Simulation summary

compound  space group  system  theory  vibrational entropy at 1200 K by SCPH in a potential corrected to PBEsol [J/(mol K)]
Ba3O2Te  I4/mmm  temperature: 1200  self-consistent phonons (a learned potential corrected by PBEsol, on DFT's structure as the potential relaxed it when warm)  447.0